crystal  theory  remark  effective work function (EWF) [eV]
crystalline NbZrC2 on amorphous HfO2  r2SCAN  a learned potential made the glass; this method failed its lab check  4.095
crystalline Ni3Al on amorphous HfO2  r2SCAN  a learned potential made the glass; this method failed its lab check  4.402
Co3Fe/a-Al2O3  r2SCAN  a learned potential made the glass; this method failed a lab check: effective work function on HfO₂  4.432
crystalline CuTa/a-HfO2, with 2 O/nm² at the interface  r2SCAN  a learned potential made the glass; this method failed its lab check  4.112